Computed values

Calculations on Tl2Ga2SSe3 (P3m1) with r2SCAN+D3(BJ)-ATM yield a volume of the conventional unit cell of 216.2 Å³ and a number of atoms in the cell of 8.
Calculations on cubic SrTiO3 (Pm-3m) with SCAN yield a volume of the conventional unit cell (Z = 1) of 59.80 Å³ and a volume per atom of 11.96 Å³.